Computed values

PBEsol predicts that CaCuOTe [Pmmm] has a unit cell volume of 88.62 Å³ and a number of formula units Z of 1. r²SCAN+rVV10 gives SrSn3Se4 [Pm] a unit cell volume (Z = 1) of 221.8 Å³.